{"compound": "orthorhombic PdO2F", "space_group": "C2221, no. 20", "method": "HSE03+SOC", "unit cell volume [Å³]": 191.7, "number of atoms in the cell": 16, "volume per atom [Å³]": 11.98}
{"compound": "AlB2-type NbB2", "space_group": "P6/mmm", "method": "optPBE-vdW", "unit cell volume (Z = 1) [Å³]": 28.13}
{"compound": "monoclinic CuAgSe6", "space_group": "C2/m, no. 12", "method": "r2SCAN+rVV10", "unit cell volume (16 atoms) [Å³]": 391.2}
{"compound": "monoclinic In2Si2O7 (indium disilicate)", "space_group": "C2/m, no. 12", "method": "HSE06", "unit cell volume [Å³]": 263.6, "number of formula units Z": 2}
{"compound": "trigonal CaTl2O2", "space_group": "P-3m1, no. 164", "method": "r2SCAN", "unit cell volume (5 atoms) [Å³]": 97.85, "volume per atom [Å³]": 19.57}
{"compound": "PbAl2O4", "space_group": "Amm2", "method": "PBE", "unit cell volume [Å³]": 397.0, "number of formula units Z": 4}
{"compound": "trigonal Ga2Na2Sb2O7", "space_group": "P-3, no. 147", "method": "PBE", "unit cell volume (13 atoms) [Å³]": 213.6}
{"compound": "tetragonal CuZrHf", "space_group": "P4/mmm, no. 123", "method": "r2SCAN", "unit cell volume [Å³]": 113.5, "number of formula units Z": 2}